Simulation summary

[PET-OMAD-S (machine-learned potential)] rock-salt PbSe (Fm-3m): cell volume = 227.5 Å³, number of formula units Z = 4
[r2SCANh] La4 O24 Pb4 Ti7 (P-43m): unit cell volume = 485.2 Å³, number of formula units Z = 1, volume per atom = 12.44 Å³